DFT results

orthorhombic ScGe2 (scandium germanide) (Cmcm) / DFT-r2SCAN / unit-cell volume 220.6 Å³ / number of formula units Z 4 / volume per atom 18.39 Å³
orthorhombic Mn2Ga6P (manganese gallium phosphide) (Pmm2) / DFT-r2SCAN / unit-cell volume (Z = 8) 1215 Å³
cubic LiZnF3 (lithium zinc fluoride) (Pm-3m) / DFT-r2SCAN / unit-cell volume (Z = 1) 62.57 Å³
trigonal Ag3Te2 (silver telluride) (P-3m1) / DFT-PBEsol / unit-cell volume 117.1 Å³ / number of formula units Z 1
cubic Mn-Au-Ga compound MnAu2Ga (Fm-3m) / DFT-r2SCAN / unit-cell volume (Z = 4) 263.1 Å³
orthorhombic Y-Ni-Sn compound Y3Ni2Sn7 (Cmmm) / DFT-r2SCAN / unit-cell volume 555.4 Å³ / number of formula units Z 2
triclinic CdHg5S2Se4 (P1) / Stillinger-Weber (force field) / unit-cell volume 324.4 Å³ / number of formula units Z 1
trigonal Na2(BF4)(BH4) (P3m1) / DFT-r2SCAN / unit-cell volume 142.8 Å³ / number of formula units Z 1 / volume per atom 11.90 Å³
monoclinic GeSe2O6 (P21/c) / DFT-PBE / unit-cell volume (Z = 2) 266.7 Å³
AlB2-type ZrB2 / DFT-PBEsol / unit-cell volume (Z = 1) 30.27 Å³ / volume per atom 10.09 Å³
monoclinic Zn6S5Se (C2/m) / DFT (LDA) / unit-cell volume 380.2 Å³ / number of atoms in the cell 24
orthorhombic TiV2NbO8 (titanium vanadium niobium oxide) (Pmmm) / DFT-PBEsol / unit-cell volume 125.1 Å³ / number of atoms in the cell 12 / volume per atom 10.43 Å³
NaLiScMnSe4 (P2/m) / DFT-PBEsol / unit-cell volume (8 atoms) 164.2 Å³
orthorhombic La-Ag-Zn compound La3Ag5Zn6 (Immm) / DFT-r2SCAN / unit-cell volume 574.6 Å³ / number of formula units Z 2
hexagonal Ti-Pt-Li-In compound Ti2PtLiIn2 (P-6m2) / DFT (LDA) / unit-cell volume 99.03 Å³ / number of formula units Z 1
monoclinic ordered Sr0.5Ca0.5Bi2O4 (Cm) / r2SCAN+D3(BJ) / unit-cell volume 487.2 Å³ / number of atoms in the cell 28